Simulation summary

Li3CeBi2 (P-3m1, no. 164)
functional: r2SCAN meta-GGA
lowest optical phonon at the zone centre (negative if imaginary): 64.20 cm⁻¹

HfPdAl2 (P4/mmm, no. 123)
functional: r2SCAN meta-GGA
plasma frequency: 4.85 eV
rms Fermi velocity: 7.32 ×10⁵ m/s
resistivity times mean free path: 15.9 ×10⁻¹⁶ Ω m²
lowest plasma frequency: 4.75 eV
highest plasma frequency: 5.06 eV
resistivity times mean free path along best axis: 15.8 ×10⁻¹⁶ Ω m²

La3AuGa3Ge2 (P-62m)
functional: r2SCAN meta-GGA
volume: 23 Å³/atom

CaZnGe (P-6m2), electrons
functional: HSE06 + spin-orbit coupling
Seebeck coefficient at 900 K (doping 1e+19 per cm³): -1 μV/K

MgIrZn (Amm2, no. 38)
functional: r2SCAN+SOC
energy of formation: -0.3 eV/atom

PrYCu2O4 (P-3m1)
functional: r2SCAN shifted to the HSE06 gap
refractive index at long wavelengths: 2.06
electronic permittivity: 4.24
refractive index at 589 nm: 2.15
birefringence at long wavelengths: 0.129
birefringence at 589 nm: 0.166
Abbe number: 16

KLiIBr (P3m1, no. 156)
functional: r2SCAN+rVV10
volume: 35 Å³/atom

TlTaH2Cl8 (P-1, no. 2)
functional: r2SCAN+rVV10
field gradient Vzz (Tl): -8.53 ×10²¹ V/m²
field gradient's asymmetry (Tl): 0.19
field gradient Vzz (Ta): -2.98 ×10²¹ V/m²
field gradient's asymmetry (Ta): 0.99
quadrupole coupling size (Ta): 229 MHz
highest NQR line (Ta): 43.8 MHz

LaYCu2 (P4/mmm, no. 123)
functional: HSE06 hybrid DFT
density of states within about 0.2 eV of the Fermi level: 0.602 states/eV per atom

ZrC(100)/PdCu3(100)
functional: r2SCAN+rVV10
work of separation: 2.48 J/m²
shortest distance across: 2.01 Å
contact potential: -1.07 eV

TlSc2I6 (C2/m, no. 12)
functional: r2SCAN+rVV10
sizes of spin moments (with spin-orbit coupling, Sc): 0.33 μB

SnTiO3, neutral titanium monovacancy (V_Ti) in a sheet, simulation box of 30 atoms
functional: r2SCAN meta-GGA
net spin moment of the cell: 2 μB
largest spin moment on one atom: 0.326 μB

NiPtIrO6 (P-31c), at 600 K
functional: r2SCAN+U
median free path (heat carriers): 18 nm
median speed (heat carriers): 2.5 km/s
median lifetime (heat carriers): 7.4 ps

Fr2Na3Br5 (C2/m, no. 12)
functional: r2SCAN+rVV10
energy above hull: 46 meV/atom
density: 4.33 g/cm³
formation energy with spin-orbit coupling: -1.830 eV/atom

Rb2TeOF4 (Cmcm)
functional: r2SCAN shifted to the HSE06 gap
refractive index at long wavelengths: 1.57
electronic permittivity: 2.48
refractive index at 589 nm: 1.59
birefringence at long wavelengths: 0.021
birefringence at 589 nm: 0.021
Abbe number: 48

CaNiOs2O8 (Cmmm, no. 65)
functional: r2SCAN+U
electrons per atom (filled shells, Ni 3d): 8.2
band centre from the Fermi level (filled shells, Ni 3d): -4.06 eV
electrons per atom (filled shells, Os 5d): 5.1
band centre from the Fermi level (filled shells, Os 5d): -5.24 eV
electrons per atom (filled shells, O 2p): 4.9
band centre from the Fermi level (filled shells, O 2p): -4.45 eV

Al2NP (Pmc21), -3% biaxial strain in the (010) plane, other dimensions held
functional: HSE06 hybrid DFT
calculated smallest direct gap: 1.492 eV

Ta4Ru5Zn (P4/mmm, no. 123)
functional: r2SCAN meta-GGA
magnetisation: 0.083 T
spin polarisation at Fermi level: 52 %

wurtzite CdS
functional: strained cells' levels (r2SCAN, without spin-orbit coupling)
holes' deformation potential: 1.6 eV

La2GeO4Se (Pbcm, no. 57)
functional: r2SCAN + spin-orbit coupling
r2SCAN gap with the coupling: 2.76 eV

KLi2VCl6 (R-3, no. 148)
functional: r2SCAN+U+rVV10
energy above hull: 13 meV/atom
density: 2.16 g/cm³

Ti3Ge (Pm-3n)
functional: r2SCAN meta-GGA
Poisson's ratio (Hill average): 0.304
longitudinal speed of sound in a polycrystal: 6.142 km/s
transverse speed of sound in a polycrystal: 3.257 km/s
elastic Debye temperature: 430.3 K

Y8Si5As (I-4, no. 82)
functional: r2SCAN+rVV10
density of states within about 0.4 eV of the Fermi level: 0.572 states/eV per atom

C12H8O2S (P21)
functional: r2SCAN+rVV10
shear modulus: 5.4 GPa
Young's modulus: 14.0 GPa
Poisson ratio: 0.29
density: 1.50 g/cm³
hydrostatic bulk modulus: 10.2 GPa
universal anisotropy index: 1.2

Y2MgIrO6 (P21/c)
functional: HSE06 hybrid DFT
calculated least direct gap: 1.54 eV

TiCoSb(110)/cubic GeTe(110) stack
functional: r2SCAN+rVV10 with HSE06 band edges
valence offset (film less substrate): -0.82 eV
conduction offset (film less substrate): 0.30 eV

Cu6AuSi2 (C2/m, no. 12)
functional: r2SCAN meta-GGA
elastic constant (C46): 14.4 GPa

RbLiWO4 (I-4, no. 82), under uniaxial strain of -1.2% in the [001] direction
functional: DFT (PBEsol)
lowest optical phonon at the zone centre (negative if imaginary): 71.89 cm⁻¹

W-Si amorphous alloy (24 at.% Si, balance W)
functional: r2SCAN meta-GGA
remark: a learned potential made the glass
harmonic heat capacity (100 K): 0.104 J/(g K)
harmonic heat capacity (150 K): 0.130 J/(g K)
harmonic heat capacity (200 K): 0.144 J/(g K)
harmonic heat capacity (250 K): 0.152 J/(g K)
harmonic heat capacity (300 K): 0.157 J/(g K)
harmonic heat capacity (400 K): 0.162 J/(g K)

ScCl (R-3m, no. 166), (0001) surface plane
functional: r2SCAN meta-GGA
work function: 4.2 eV

YAgSn (P63mc)
functional: PBEsol + spin-orbit coupling
electron phonon coupling lambda: 0.09
three lowest branches share of lambda: 20 %
superconducting temperature: 0.00 K
superconducting temperature anisotropic: 0.00 K
Sommerfeld coefficient with phonon enhancement: 1.1 mJ/(K² mol of formula units)
states of both spins at Fermi level: 0.15 per eV per atom

P3N3Br3F3 (Cmc2_1, no. 36)
functional: r2SCAN + spin-orbit coupling
r2SCAN gap with the coupling: 4.98 eV